Computed values

rhombohedral Ni2ZnGa4 [R-3m, No. 166] / r2SCAN meta-GGA / mean Bader basin volume (Ni): 14.2 Å³ / mean Bader basin volume (Zn): 16.6 Å³ / mean Bader basin volume (Ga): 15.9 Å³
triclinic AgRhF6 [P-1, No. 2] / r2SCAN meta-GGA / other spins edge below the valence band top: 0.33 eV / other spins edge above the conduction band bottom: 2.14 eV